DFT results

Q: What does r²SCAN+SOC give for AgVO5Se (Pbcm)?
A: The valence-band spin-splitting energy is 0.00 meV, the valence-band spin-splitting coefficient α is 0.00 eV Å, the magnitude of the conduction-band spin splitting is 0.00 meV and the conduction band spin splitting parameter αc is 0.00 eV Å.

Q: What does r²SCAN+SOC give for CaNbO2N (calcium niobium oxynitride) (P21/c)?
A: The valence-band spin-splitting energy is 0.00 meV, the valence-band spin-splitting coefficient α is 0.00 eV Å, the magnitude of the conduction-band spin splitting is 0.00 meV and the conduction band spin splitting parameter αc is 0.00 eV Å.